Calculated properties

Ba3SrTa2O9 (P-3m1) | MACE-MPA-0 (machine-learned potential) | conventional cell volume (Z = 1): 241.5 Å³